Calculated properties

LiMnAlAs$_2$ [P-4m2, No. 115] by r2SCAN → volume 21.6 Å³ per atom
Li6ZnGe2 [P-6m2], no spin by r2SCAN → energy of formation -0.36 eV per atom
InOI [Pmmn, No. 59] by r2SCAN+rVV10 → hole mass in the heaviest direction 45.25 mₑ, holes' distance to the next band at their edge 0.15 eV, electrons' least distance to the next band, among the states near their edge 2.07 eV, holes' least distance to the next band, among the states near their edge 0.00 eV, mean electron mass within the layers 0.24 mₑ
GeP2S [Pmn21] by r2SCAN+rVV10 → density-of-states mass of the electrons 0.83 mₑ, electron mass in the lightest direction 0.27 mₑ, electron mass in the heaviest direction 0.47 mₑ, electrons' distance to the next band at their edge 0.71 eV, density-of-states mass of the holes 0.65 mₑ, hole mass in the lightest direction 0.44 mₑ
UTi$_2$Ta$_2$N$_5$ [R-3m, No. 166] by r2SCAN → density 11.73 g/cm³, energy above competing phases 57 meV/atom, cohesive energy 7.05 eV/atom, states at Fermi level 0.38 per eV per atom
DyPd2Sn [Fm-3m] by PBE → bulk modulus 109 GPa
Re$_5$C$_2$ [P-3m1, No. 164], NM calculation by r2SCAN → density 18.81 g/cm³, cohesive energy 7.49 eV/atom, states at Fermi level 0.511 per eV per atom
Cd$_5$ZnO$_6$ [P-3m1, No. 164], (0001) plane strained biaxially by +4.5%, remaining dimensions unchanged by PBEsol → mean distance to the nearest neighbour 2.374 Å, shortest distance from Zn to its first shell of neighbours 2.278 Å, longest distance from Zn to its first shell of neighbours 2.278 Å
SrTa$_2$O$_6$ [C2/c, No. 15] by r2SCAN+rVV10 → net moment 0.00 μB per atom
NaTaWS4 [Pmma] by r2SCAN → energy of formation -1.21 eV per atom
stannite-type Cu$_2$HgGeS$_4$ by HSE06 with spin-orbit coupling → calculated band gap 1.12 eV [lab value: Cu2HgGeS4 (high-temperature orthorhombic, Pmn21): band gap = 1.6 eV]
Li$_2$Mg$_2$Te$_3$ [Immm, No. 71] by PBE → volume 29.4 Å³ per atom
ZrVC2 [P4/mmm] by PBEsol → bulk modulus 258 GPa
CrCl$_2$ [Pnnm, No. 58] by r2SCAN+U+rVV10 → spin polarisation of a current along its best direction 0.0 %, largest altermagnetic splitting 0.00 eV, mean altermagnetic splitting 0.000 eV, lead of the best altermagnetic order over the best other -10.5 meV per magnetic atom
BeV$_2$O$_6$ [I4/mmm, No. 139] by r2SCAN → energy of formation -2.59 eV per atom
La$_2$PdSe$_4$ [I-42d, No. 122] by r2SCAN+rVV10 → density 6.48 g/cm³, energy above competing phases 247 meV/atom, cohesive energy 4.93 eV/atom, states at Fermi level 0.24 per eV per atom